First-principles data

When S4Sc4Se (No. 12) is calculated with r2SCAN+rVV10, the elongation ratio of the Wulff shape is 1.05, the particle flatness (Wulff model) is 1.04, the fraction of the Wulff shape covered by the predominant {hkl} family is 62 %, the average surface energy of the equilibrium crystal shape is 0.707 J m-2, the formation energy of a 5 nm nanoparticle is -2.023 eV atom⁻¹ and the sphericity of the Wulff shape is 0.83.

We ran r2SCAN on Al9Rh2Y3 (No. 71) and found that its average partial charge on yttrium by Bader partitioning is 1.55 e, its average partial charge on rhodium by Bader partitioning is -2.76 e and its average partial charge on aluminum by Bader partitioning is 0.10 e.

When WTeSe on ZrSeS is calculated with r2SCAN+rVV10 with HSE06 band edges (remark: this method failed a lab check: barrier for holes), the valence band step from the top layer to the bottom layer is -0.801 eV.

We ran HSE06 on AuInPdPt (No. 47) and found that its computed band gap is 0.00 eV.

We ran r2SCAN+rVV10 on GaTe (No. 12) (remark: has imaginary modes) and found that its frequency of the most unstable phonon mode is -13 1/cm and its maximum phonon wavenumber is 286 1/cm.

When a neutral Ca monovacancy in CaCl3Li (No. 161) (40-atom cell, from the pure elements) is calculated with LDA (remark: doubtful: it includes the strain energy of another functional's geometry), the E_form is 10.25 eV.

When NpP4S12 (No. 88) is calculated with r2SCAN and PBEsol+U, the static dielectric constant is 9.0.

We ran r2SCAN on AlGa3Li8Rh4 (No. 215) and found that its heat of formation is -0.51 eV atom⁻¹.

We ran PET-OMat-S (machine-learned potential) on C3Si2W (No. 36) and found that its heat of formation is 0.20 eV atom⁻¹.

When MgTiRhAl (F-43m) is calculated with HSE06, the high-frequency dielectric constant is 20.1, the optical refractive index is 4.48, the birefringence is 0.000, the optical reflectivity at photon energies below E_g is 0.403 and the electronic polarizability α_e is 12.5 Å³ per formula unit.

We ran r2SCAN+rVV10 shifted to the HSE06 gap on AcK2LaS4 (No. 10) and found that its refractive index at 589 nm normal to the ab plane is 2.11, its RI at 589 nm (along b) is 2.24 and its refractive index along the a axis at 589 nm is 2.24.

When AlIrSe3 (No. 160) (temperature: 300) is calculated with Boltzmann equation in r2SCAN+rVV10, the direction-averaged lattice thermal conductivity κ_L at 300 K from dispersion-corrected r2SCAN is 24.3 W/(m K), the lattice thermal conductivity along the least conductive direction at 300 K (BTE, r2SCAN) is 2.68 W/(m K), the ratio of maximum to minimum directional lattice thermal conductivity at 300 K from the Boltzmann transport equation with the r2SCAN functional is 13.06, the mean fractional phonon linewidth at T = 300 K from r²SCAN Boltzmann transport calculations is 0.40 % and the off-diagonal share of the lattice thermal conductivity at 300 K from r2SCAN Boltzmann transport is 0.00 %.

We ran PBEsol on CoNiSi2 (P21) (+3.6% biaxial strain in the (010) plane, other dimensions held) and found that its E_strained − E_unstrained is 39.31 meV atom⁻¹ and its mean in-plane normal stress in the tension-positive convention is 14.89 GPa.

We ran r2SCAN on N2ScTi2 (No. 71) and found that its mean Sc Bader volume is 10.9 Å³, its mean Ti Bader volume is 12.7 Å³ and its mean N Bader volume is 12.7 Å³.

When unstrained LiNbO3 (R3c) is measured, the smallest direct gap is 4.0 eV (single crystal, 298 K, direct transition). We ran M06-SX on ilmenite-type LiNbO3 (R-3) (-2% biaxial strain in the (11-20) plane) and found that its computed minimum vertical band gap is 6.127 eV.

We ran HSE06 on Ba3CaSe4 (No. 65) and found that its computed smallest valence-to-conduction band separation at the same k-point is 2.76 eV, its computed band gap including spin-orbit coupling is 2.58 eV and its computed minimum direct band gap with spin-orbit coupling is 2.61 eV.